| Compound | Space group | Case | Method | Remark | Result |
|---|---|---|---|---|---|
| Y2Pd5In | I4mm, No. 107 | - | r²SCAN | - | field gradient Vzz (Y) -2.74 ×10²¹ V/m²; field gradient's asymmetry (Y) 0.74; field gradient Vzz (In) 6.11 ×10²¹ V/m²; field gradient's asymmetry (In) 0.00; quadrupole coupling size (In) 114 MHz; highest NQR line (In) 19.0 MHz |
| Nb4VRu5 | P4/mmm, No. 123 | - | r²SCAN | - | reflectance (450 nm) 62 %; reflectance (550 nm) 59 %; reflectance (633 nm) 59 %; reflectance (650 nm) 59 % |
| interface between a-Hf0.9Al0.1O1.95 and GaN | - | - | r2SCAN with hybrid band edges | a learned potential made the glass | hole barrier 1.048 eV |
| BiAlS2 | P3m1, No. 156 | - | r2SCAN+rVV10 | - | band centre from the Fermi level (filled shells, S 3p) -3.78 eV |
| W2NiRu | P4/mmm, No. 123 | - | r²SCAN | - | volume 14 Å³/atom |
| AgZn3InS5 | P1, No. 1 | under 2 GPa pressure | r²SCAN | - | volume 21 Å³/atom |
| LiCr3O(PO4)3 | P2_1/m, No. 11 | - | HSE | - | largest atomic moment 2.46 μB; magnetisation 0.40 T; lead of parallel spins over the best other order 0.0 meV per magnetic atom |
| Co2Ni9As | P4/mmm, No. 123 | -2.4% equibiaxial strain in (001) | PBEsol+DMFT | - | largest lasting moment of a d shell in the paramagnet 1.322 μB; largest instantaneous moment of a d shell 1.761 μB; mass enhancement of the quasiparticles 2.628 |